| Formula | Symmetry | Method | Principal component of the electric field gradient at the nickel site [×10²¹ V/m²] | EFG asymmetry parameter η at the Ni site | Absolute value of eQV_zz/h at the nickel nucleus [MHz] | Highest Ni NQR frequency [MHz] | Principal component of the electric field gradient at the rhodium site [×10²¹ V/m²] | EFG asymmetry parameter η at the Rh site |
|---|---|---|---|---|---|---|---|---|
| nickel rhodium indium carbide NiRh2InC | No. 123 | r2SCAN | 2.97 | 0.00 | 11.6 | 5.82 | 1.59 | 0.18 |